{"formula": "rhombohedral La8CO4N3", "sg": "R-3m", "xc": "r2SCAN", "interband contribution to ε2 at 3 eV": 2.3, "interband contribution to ε2 at 5 eV": 3.2}
{"formula": "monoclinic ordered Ta0.5Nb2.5Ru2", "sg": "C2/m", "xc": "r2SCAN", "interband contribution to ε2 at 3 eV": 27, "interband contribution to ε2 at 5 eV": 17}
{"formula": "Ba2ZnBi6", "sg": "C2/m", "xc": "r2SCAN+rVV10", "interband contribution to ε2 at 0.5 eV": 76, "interband contribution to ε2 at 0.75 eV": 60, "interband contribution to ε2 at 1 eV": 46, "interband contribution to ε2 at 1.25 eV": 35, "interband contribution to ε2 at 1.5 eV": 28, "interband contribution to ε2 at 2 eV": 20}
{"formula": "Pd2PtGa", "sg": "P4/mbm", "xc": "r2SCAN", "interband contribution to ε2 at 3 eV": 14, "interband contribution to ε2 at 5 eV": 6.7}
{"formula": "hexagonal BaCuBi", "sg": "P-6m2", "xc": "r2SCAN+rVV10", "interband contribution to ε2 at 0.5 eV": 1.0, "interband contribution to ε2 at 0.75 eV": 4.7, "interband contribution to ε2 at 1 eV": 5.1, "interband contribution to ε2 at 1.25 eV": 5.2, "interband contribution to ε2 at 1.5 eV": 7.3, "interband contribution to ε2 at 2 eV": 20}
{"formula": "tetragonal Co4InSn6", "sg": "I-42m", "xc": "r2SCAN", "interband contribution to ε2 at 3 eV": 23, "interband contribution to ε2 at 5 eV": 10}
{"formula": "hexagonal LaPdSb", "sg": "P6_3/mmc", "xc": "r2SCAN+rVV10", "interband contribution to ε2 at 3 eV": 14, "interband contribution to ε2 at 5 eV": 8.7}
{"formula": "hexagonal CsMo3Se3", "sg": "P6_3/m", "xc": "r2SCAN+rVV10", "interband contribution to ε2 at 0.5 eV": 0.00, "interband contribution to ε2 at 0.75 eV": 0.00, "interband contribution to ε2 at 1 eV": 0.00, "interband contribution to ε2 at 1.25 eV": 0.05, "interband contribution to ε2 at 1.5 eV": 2.9, "interband contribution to ε2 at 2 eV": 2.4}
{"formula": "tetragonal SrMgSb2", "sg": "P4/nmm", "xc": "r2SCAN+rVV10", "interband contribution to ε2 at 3 eV": 13, "interband contribution to ε2 at 5 eV": 8.3}
{"formula": "tetragonal Pd5GeSb", "sg": "P4/mmm", "xc": "r2SCAN", "interband contribution to ε2 at 3 eV": 11, "interband contribution to ε2 at 5 eV": 6.7}
{"formula": "tetragonal Mg2TiRh5B2", "sg": "P4/mbm", "xc": "r2SCAN", "interband contribution to ε2 at 3 eV": 17, "interband contribution to ε2 at 5 eV": 9.1}
{"formula": "Hf6N", "sg": "P-31m", "xc": "r2SCAN", "interband contribution to ε2 at 0.5 eV": 42, "interband contribution to ε2 at 0.75 eV": 48, "interband contribution to ε2 at 1 eV": 39, "interband contribution to ε2 at 1.25 eV": 26, "interband contribution to ε2 at 1.5 eV": 22, "interband contribution to ε2 at 2 eV": 20}